Calculated properties

We ran r²SCAN+rVV10 on CsCuZrSe3 in #63 and found that its avg. Bader vol. (Cs) is 35.2 Å3, its avg. Bader vol. (Cu) is 13.8 Å3, its avg. Bader vol. (Zr) is 13.4 Å3 and its avg. Bader vol. (Se) is 31.9 Å3.
We ran DFT (r2SCAN) on Rh4IrPt5 in P-1 and found that its avg. Bader vol. (Rh) is 13.4 Å3, its avg. Bader vol. (Ir) is 15.0 Å3 and its avg. Bader vol. (Pt) is 15.4 Å3.
We ran DFT (r2SCAN) on MgAu5Ge in #123 and found that its avg. Bader vol. (Mg) is 5.6 Å3, its avg. Bader vol. (Au) is 21.6 Å3 and its avg. Bader vol. (Ge) is 13.8 Å3.
We ran DFT (r2SCAN) on AgRhF4 in #14 and found that its avg. Bader vol. (Ag) is 19.2 Å3, its avg. Bader vol. (Rh) is 11.9 Å3 and its avg. Bader vol. (F) is 11.9 Å3.
We ran DFT (r2SCAN) on Mg4NiRh in P4/mmm and found that its avg. Bader vol. (Mg) is 7.2 Å3, its avg. Bader vol. (Ni) is 35.0 Å3 and its avg. Bader vol. (Rh) is 36.8 Å3.
We ran DFT (r2SCAN) on La4CrOS6 in #8 and found that its avg. Bader vol. (La) is 20.2 Å3, its avg. Bader vol. (Cr) is 11.8 Å3, its avg. Bader vol. (O) is 13.3 Å3 and its avg. Bader vol. (S) is 26.9 Å3.
When SrAg4Sb2 in R-3m is calculated with DFT (r2SCAN), the avg. Bader vol. (Sr) is 20.3 Å3, the avg. Bader vol. (Ag) is 20.0 Å3 and the avg. Bader vol. (Sb) is 32.2 Å3.
When CoIn3 in #62 is calculated with DFT (r2SCAN), the avg. Bader vol. (Co) is 15.5 Å3 and the avg. Bader vol. (In) is 21.2 Å3.
We ran r²SCAN+rVV10 on FrCuCl6 in P-1 and found that its avg. Bader vol. (Fr) is 40.0 Å3, its avg. Bader vol. (Cu) is 11.8 Å3 and its avg. Bader vol. (Cl) is 30.4 Å3.
When TlCrGeS3 in #11 is calculated with DFT (r2SCAN), the avg. Bader vol. (Tl) is 30.6 Å3, the avg. Bader vol. (Cr) is 9.8 Å3, the avg. Bader vol. (Ge) is 16.8 Å3 and the avg. Bader vol. (S) is 25.9 Å3.
We ran DFT (r2SCAN) on HfTiSbAs in P-6m2 and found that its avg. Bader vol. (Hf) is 14.8 Å3, its avg. Bader vol. (Ti) is 11.1 Å3, its avg. Bader vol. (Sb) is 30.6 Å3 and its avg. Bader vol. (As) is 25.1 Å3.
We ran DFT (r2SCAN) on Ca2GaAl2 in C2/m and found that its avg. Bader vol. (Ca) is 15.6 Å3, its avg. Bader vol. (Ga) is 32.6 Å3 and its avg. Bader vol. (Al) is 28.4 Å3.
When YScPd2 in P4/mmm is calculated with DFT (r2SCAN), the avg. Bader vol. (Y) is 15.5 Å3, the avg. Bader vol. (Sc) is 11.0 Å3 and the avg. Bader vol. (Pd) is 26.0 Å3.
We ran r²SCAN+rVV10 on BaPdThSe3 in Cmcm and found that its avg. Bader vol. (Ba) is 26.4 Å3, its avg. Bader vol. (Pd) is 21.1 Å3, its avg. Bader vol. (Th) is 21.4 Å3 and its avg. Bader vol. (Se) is 30.3 Å3.
When Ca3AsBr3 in #221 is calculated with r²SCAN+rVV10, the avg. Bader vol. (Ca) is 14.0 Å3, the avg. Bader vol. (As) is 43.0 Å3 and the avg. Bader vol. (Br) is 39.3 Å3.
When LiMgPdSn in #216 is calculated with DFT (r2SCAN), the avg. Bader vol. (Li) is 3.5 Å3, the avg. Bader vol. (Mg) is 6.4 Å3, the avg. Bader vol. (Pd) is 28.2 Å3 and the avg. Bader vol. (Sn) is 29.2 Å3.
When Ta2RhAl3 in P63/mmc is calculated with DFT (r2SCAN), the avg. Bader vol. (Ta) is 17.7 Å3, the avg. Bader vol. (Rh) is 26.6 Å3 and the avg. Bader vol. (Al) is 8.8 Å3.
When Sc4SbAsSe2 in #10 is calculated with DFT (r2SCAN), the avg. Bader vol. (Sc) is 11.6 Å3, the avg. Bader vol. (Sb) is 35.4 Å3, the avg. Bader vol. (As) is 30.9 Å3 and the avg. Bader vol. (Se) is 30.5 Å3.
We ran r²SCAN+U on KMnF3 in I4/mcm and found that its avg. Bader vol. (K) is 18.7 Å3, its avg. Bader vol. (Mn) is 9.7 Å3 and its avg. Bader vol. (F) is 15.0 Å3.
We ran DFT (r2SCAN) on MoMnCo2 in #123 and found that its avg. Bader vol. (Mo) is 14.6 Å3, its avg. Bader vol. (Mn) is 11.1 Å3 and its avg. Bader vol. (Co) is 12.7 Å3.
We ran DFT (r2SCAN) on Sc4MgZn5 in #123 and found that its avg. Bader vol. (Sc) is 12.3 Å3, its avg. Bader vol. (Mg) is 6.6 Å3 and its avg. Bader vol. (Zn) is 25.4 Å3.
When Sr2Cu(BO3)2 in C2/m is calculated with r²SCAN+U, the avg. Bader vol. (Sr) is 16.1 Å3, the avg. Bader vol. (Cu) is 10.4 Å3, the avg. Bader vol. (B) is 1.5 Å3 and the avg. Bader vol. (O) is 14.1 Å3.
When Al2GeSe in #122 is calculated with DFT (r2SCAN), the avg. Bader vol. (Al) is 8.7 Å3, the avg. Bader vol. (Ge) is 40.3 Å3 and the avg. Bader vol. (Se) is 37.0 Å3.
When Y4Sn2N in #139 is calculated with DFT (r2SCAN), the avg. Bader vol. (Y) is 17.2 Å3, the avg. Bader vol. (Sn) is 45.8 Å3 and the avg. Bader vol. (N) is 15.6 Å3.